DFT results

| crystal | symmetry | method | cell volume [Å³] | number of atoms in the cell | volume per atom [Å³] |
|---|---|---|---|---|---|
| Sn3Si2Ge | Cm | r2SCAN | 330.5 | 12 | 27.54 |